* TaMoFe4 (space group P-3m1): DFT (r2SCAN) (remark: metallic, and in good metals electrons carry most of the heat) bulk over shear modulus 1.89, longitudinal sound speed 5.68 km/s, transverse sound speed 3.16 km/s, mean sound speed 3.52 km/s, Debye temperature 443 K, minimum lattice thermal conductivity 1.2 W/(m K)
* Sc4Sb3P (space group Cmmm): DFT (r2SCAN) (remark: metallic, and in good metals electrons carry most of the heat) bulk over shear modulus 1.69, longitudinal sound speed 5.22 km/s, transverse sound speed 3.00 km/s, mean sound speed 3.33 km/s, Debye temperature 346 K, minimum lattice thermal conductivity 0.76 W/(m K)
* K2B4O7 (space group P-1, triclinic): DFT (r2SCAN) bulk over shear modulus 1.92, longitudinal sound speed 5.68 km/s, transverse sound speed 3.15 km/s, mean sound speed 3.51 km/s, Debye temperature 457 K, minimum lattice thermal conductivity 1.3 W/(m K)
* sodium lead uranium sulfide (Na2Pb2US6) (space group C2/m, monoclinic): r2SCAN+rVV10 bulk over shear modulus 1.87, longitudinal sound speed 3.28 km/s, transverse sound speed 1.83 km/s, mean sound speed 2.04 km/s, Debye temperature 206 K, minimum lattice thermal conductivity 0.45 W/(m K)
* Hf6AuSn intermetallic (space group Pm-3, cubic): DFT (r2SCAN) (remark: metallic, and in good metals electrons carry most of the heat) bulk over shear modulus 1.72, longitudinal sound speed 4.01 km/s, transverse sound speed 2.29 km/s, mean sound speed 2.55 km/s, Debye temperature 276 K, minimum lattice thermal conductivity 0.63 W/(m K)
* Pd5AgAu4 intermetallic (space group P4/mmm, tetragonal): DFT (r2SCAN) (remark: metallic, and in good metals electrons carry most of the heat) bulk over shear modulus 3.81, longitudinal sound speed 3.87 km/s, transverse sound speed 1.71 km/s, mean sound speed 1.93 km/s, Debye temperature 227 K, minimum lattice thermal conductivity 0.64 W/(m K)
* ScAu2Zn3 intermetallic (space group P6/mmm, hexagonal): DFT (r2SCAN) (remark: metallic, and in good metals electrons carry most of the heat) bulk over shear modulus 2.30, longitudinal sound speed 4.28 km/s, transverse sound speed 2.24 km/s, mean sound speed 2.51 km/s, Debye temperature 291 K, minimum lattice thermal conductivity 0.74 W/(m K)
* 2H-MoSe2 (space group P63/mmc): r2SCAN+rVV10 bulk over shear modulus 1.75, longitudinal sound speed 3.53 km/s, transverse sound speed 2.01 km/s, mean sound speed 2.24 km/s, Debye temperature 242 K, minimum lattice thermal conductivity 0.55 W/(m K)